Simulation summary

At the PBEsol level, CaZn2SiAs in I4mm shows a volume of the conventional unit cell of 185.9 Å³, a number of atoms in the cell of 10 and a volume per atom of 18.59 Å³.

At the r2SCAN level, Al6HfY in P-6m2, No. 187 shows a cell volume V of 144.2 Å³, a number of atoms in the cell of 8 and a volume per atom of 18.02 Å³.

At the PBEsol level, Bi3LiO12Sr4 in Im-3m, No. 229 shows a cell volume (Z = 2) of 579.3 Å³.

At the MACE-MPA-0 (machine-learned potential) level, Al4LaOs in Pmma, No. 51 shows a cell volume V of 230.0 Å³, a number of atoms in the cell of 12 and a volume per atom of 19.17 Å³.